First-principles data

1. Cu<sub>2</sub>MnSnSe<sub>2</sub>S<sub>2</sub> (space group C2, no. 5): r2SCAN meta-GGA modulus of the Mn atomic spin moment with SO coupling 4.16 Bohr magnetons
2. MoPd9Au2 (space group P4/mmm): r2SCAN meta-GGA modulus of the Mo atomic spin moment with SO coupling 0.45 Bohr magnetons
3. Tl<sub>2</sub>AgNpBr<sub>8</sub> (space group P2/m, no. 10): r²SCAN+U modulus of the Np atomic spin moment with SO coupling 2.86 Bohr magnetons, net spin magnetic moment including spin–orbit interaction 3.12 μB per formula unit
4. Ca<sub>4</sub>PuS<sub>5</sub> (space group I4/mmm, no. 139): r2SCAN meta-GGA modulus of the Pu atomic spin moment with SO coupling 4.92 Bohr magnetons
5. NiKCsI4 (space group No. 11): r²SCAN+U+rVV10 modulus of the Ni atomic spin moment with SO coupling 1.56 Bohr magnetons
6. Tl<sub>2</sub>MgNiF<sub>6</sub> (space group Fm-3m, no. 225): r²SCAN+U modulus of the Ni atomic spin moment with SO coupling 1.77 Bohr magnetons
7. PdIrO<sub>4</sub> (space group P2/m, no. 10): r2SCAN meta-GGA modulus of the Ir atomic spin moment with SO coupling 0.37 Bohr magnetons
8. Ra<sub>2</sub>MnNpO<sub>6</sub> (space group Fm-3m, no. 225): r²SCAN+U modulus of the Mn atomic spin moment with SO coupling 4.16 Bohr magnetons, modulus of the Np atomic spin moment with SO coupling 1.19 Bohr magnetons, net spin magnetic moment including spin–orbit interaction 5.93 μB per formula unit